{"compound": "Ni2Mn3O8", "space_group": "C2/m", "system": "temperature: 300, mass of: Mn, mass: 72.6", "method": "Boltzmann equation in r²SCAN+U, with Mn's mass set to 72.6", "remark": "without scattering by spins", "b-axis κ_L at room temperature (r2SCAN+U, phonon BTE, one element's mass altered) [W/(m·K)]": 33.46, "κ_ph ∥ c (300 K, phonon BTE, r2SCAN+U, mass of one atomic species changed) [W/(m·K)]": 33.37}